Computed values

ordered BeGeAs0.5P1.5 [C2], absolute temperature 300 K
functional: r²SCAN
cubic force at classical thermal amplitudes (% of harmonic): 15
percentage share of four-phonon interactions in the scattering of heat-conducting phonons: 5
percentage of κ_lat carried by phonon coherences: 0.00

BaCr2O4 [Pmmn], absolute temperature 600 K
functional: r²SCAN+U
cubic force at classical thermal amplitudes (% of harmonic): 20
percentage share of four-phonon interactions in the scattering of heat-conducting phonons: 8
percentage of κ_lat carried by phonon coherences: 8